crystal  symmetry  system  functional  remark  result
BaO6WZr  P-31c, trigonal  evaluated at temperature T = 300 K  r2SCAN  -  phonon thermal conductivity (κph) 2.3 W/mK; lattice contribution to thermal conductivity in the isotopically pure limit 2.3 W/mK; lattice thermal conductivity including grain-boundary scattering (100 nm grains) 1.9 W/mK; lattice heat diffusivity 1.1 mm²/s; constant-volume heat capacity 2.00 MJ/(m³ K); heat-capacity-weighted anharmonic linewidth (% of frequency) 3.4
O7P2Ru  P-1, triclinic  -  r2SCAN  -  vibrational free energy F_vib at T = 50 K 97 meV/atom; vibrational free energy F_vib at T = 100 K 96 meV/atom; vibrational free energy F_vib at T = 200 K 90 meV/atom; vibrational free energy F_vib at T = 298 K 78 meV/atom; vibrational free energy F_vib at T = 600 K 11 meV/atom; vibrational free energy F_vib at T = 1000 K -127 meV/atom
Ba4CaCu2Fe4F28  C2  -  r2SCAN+U  -  single-crystal elastic constant C44 8.6 GPa; single-crystal elastic constant C55 19.1 GPa; single-crystal elastic constant C66 21.0 GPa; single-crystal elastic constant C15 0.5 GPa; single-crystal elastic constant C25 -1.9 GPa; single-crystal elastic constant C35 -3.8 GPa
NH4LiZnBr4  Pna21  -  r2SCAN, averaged at 300 K, over all directions  -  average effective mass of holes 4.43 m₀
niobium oxide dibromide  C2, monoclinic  -  r2SCAN+rVV10 and r2SCAN  -  single-crystal elastic constant C11 28.3 GPa; single-crystal elastic constant C12 8.6 GPa; single-crystal elastic constant C13 18.0 GPa; single-crystal elastic constant C22 168 GPa; single-crystal elastic constant C23 11.6 GPa; single-crystal elastic constant C33 104 GPa
NiIn2S4  Imma  -  r2SCAN  -  occupied S 3p band center relative to the valence band maximum -2.78 eV
calcium metavanadate  C2/m, monoclinic  -  r2SCAN  -  single-crystal elastic constant C46 15.8 GPa
Hg4PbSeTe4  Imm2, orthorhombic  using the CdHg4SeTe4 cell parameters  PBEsol  -  directionally averaged hole effective mass (harmonic mean) 2.308 m₀
HfS2SnTe2  P3m1, trigonal  neutral V_S (site 1 of 4), 36-site supercell, all Δμ = 0 relative to the elemental phases  MS-B86bl  doubtful: it includes the strain energy of another functional's geometry  energy of formation 3.30 eV
NbIrCoAl  P42/mmc  -  r2SCAN  -  DOS within ~0.2 eV of EF 0.277 states/eV per atom; spin polarization ratio near the Fermi energy 63.75 %; maximum atom-resolved spin moment 1.657 μB
Ge2Si4V3  C2, monoclinic  -  r2SCAN  -  DOS within ~0.4 eV of EF 0.451 states/eV per atom; ΔE_mix vs. P6222 VSi2 and P6222 VGe2 29.25 meV/atom
NaAsTi2O6  C2/m  -  PBEsol  -  V/N 13.3 A^3/atom